Simulation summary

Hf<sub>2</sub>Zr<sub>2</sub>TiC<sub>3</sub>N<sub>2</sub> (space group P-6m2), dilute Cu solute / r2SCAN meta-GGA / solution energy of Cu: 1.63 eV / ΔH<sub>sol</sub>(Cu) at saturation: 1.63 eV / volume change per Cu solute atom: -1.3 Å³ / heat of solution at saturation minus that from the element: 0.00 eV